First-principles data

Within PBEsol+DMFT, HfNiAl5 (P4/mmm, #123) is found to have an electronic specific-heat coefficient γ of 5.852 mJ/(mol K²). MoTi2Al (Fm-3m) was studied in PBEsol+DMFT, where its electronic specific-heat coefficient γ equals 8.628 mJ/(mol K²).